Calculated properties

formula & symmetry & functional & result \\
\hline
GdSbI$_{6}$ & R3 & r2SCAN+rVV10 & unit-cell volume (hexagonal axes) 1012 Å³; number of formula units Z 3 \\
InGeP & R3m & PET-OMat-S (machine-learned potential) & volume of the unit cell (hexagonal axes) 214.0 Å³; number of atoms in the cell 9 \\
InMo$_{3}$C$_{2}$ & P6$_{3}$/mmc & PET-OMat-S (machine-learned potential) & unit cell volume (Z = 2) 160.2 Å³ \\
AgPdBa$_{2}$C & P4/mmm & SOGGA & cell volume V (5 atoms) 128.2 Å³; volume per atom 25.64 Å³ \\
Mg$_{5}$BaP$_{4}$ & P-3m1 & SG4 & cell volume V 215.9 Å³; number of formula units Z 1 \\
YLi$_{3}$Cl$_{6}$ & P-31m & r2SCAN & unit cell volume 228.9 Å³; number of formula units Z 1 \\
Rb2HgTe2 & Ibam & r2SCAN+rVV10 & conventional cell volume 819.0 Å³; number of formula units Z 4 \\
Ir$_{2}$Ba$_{3}$O$_{9}$ & R-3c & r2SCAN & volume of the conventional unit cell (hexagonal axes, Z = 6) 1225 Å³ \\
Na$_{7}$EuBe$_{8}$SiO$_{32}$As$_{7}$ & I-4 & r2SCAN & unit cell volume (Z = 2) 1364 Å³ \\
ZnRh$_{2}$La$_{2}$ & P4/mbm & r2SCAN & cell volume 221.5 Å³; number of atoms in the cell 10 \\
TlLaSSe & P-6m2 & r2SCAN+rVV10 & volume of the unit cell (Z = 2) 242.0 Å³; volume per atom 30.25 Å³ \\
Ir3Ge7-type trimolybdenum heptaantimonide & - & AM05 & volume of the unit cell (Z = 4) 863.6 Å³; volume per atom 21.59 Å³ \\